DFT results

formula  symmetry  functional  result
ordered BaPt3In0.5Ga0.5  #166  DFT (r2SCAN)  Fermi-level DOS including spin-orbit effects 0.17 per eV per atom
MgIrPdAl  #216  DFT (r2SCAN)  Fermi-level DOS including spin-orbit effects 0.34 per eV per atom
Ti4Ta2WMo2  #2  DFT (r2SCAN)  Fermi-level DOS including spin-orbit effects 0.94 per eV per atom
Hf2Fe  #227  DFT (r2SCAN)  Fermi-level DOS including spin-orbit effects 0.66 per eV per atom; E_coh with spin-orbit coupling 5.61 eV atom⁻¹
CaPtZnAl2  #107  DFT (r2SCAN)  Fermi-level DOS including spin-orbit effects 0.46 per eV per atom; E_coh with spin-orbit coupling 3.88 eV atom⁻¹
RhIr2Pd  R-3m  DFT (r2SCAN)  Fermi-level DOS including spin-orbit effects 1.24 per eV per atom
TaCr  P63/mmc  DFT (r2SCAN)  Fermi-level DOS including spin-orbit effects 0.66 per eV per atom; E_coh with spin-orbit coupling 5.40 eV atom⁻¹
Ba3PdSn3  #12  DFT (r2SCAN)  Fermi-level DOS including spin-orbit effects 0.26 per eV per atom
B2 YbZn  #221  DFT (r2SCAN)  Fermi-level DOS including spin-orbit effects 1.59 per eV per atom
BiTiSe2  #15  DFT (r2SCAN)  Fermi-level DOS including spin-orbit effects 0.52 per eV per atom
ordered Hg0.5Cd0.5Se  #160  r²SCAN+rVV10  Fermi-level DOS including spin-orbit effects 0.00 per eV per atom
Zr2V3Pt  P63/mmc  DFT (r2SCAN)  Fermi-level DOS including spin-orbit effects 0.72 per eV per atom; E_coh with spin-orbit coupling 5.50 eV atom⁻¹